Simulation summary

1. tetrahydroxydiboron (H4B2O4) (space group P2_1/c): r²SCAN+rVV10 shifted to the HSE06 gap onset of direct absorption at 1 per μm 6.57 eV, theoretical onset above band gap 0.25 eV, onset of direct absorption at 10 per μm 6.80 eV, direct absorption at 589 nm 0.00 per μm, efficiency of an ideal solar cell 0.5 μm thick by direct absorption 0.0 %